First-principles data

## Pb3TiO5 (space group P21)
G0W0@r2SCAN results
G₀W₀ conduction-band complexity factor: 1.8
m_e* (G0W0, lightest direction): 1.06 m0
maximum eigenvalue of the G0W0 electron effective mass tensor: 1.86 m0
assured n-type complexity factor calculated with G0W0: 1.8
assured G0W0 electron DOS effective mass: 1.89 m0

## GeSi3 (space group P-4m2)
G0W0@r2SCAN results
G₀W₀ conduction-band complexity factor: 1
m_e* (G0W0, lightest direction): 0.24 m0
maximum eigenvalue of the G0W0 electron effective mass tensor: 0.55 m0
assured n-type complexity factor calculated with G0W0: 1
assured G0W0 electron DOS effective mass: 0.37 m0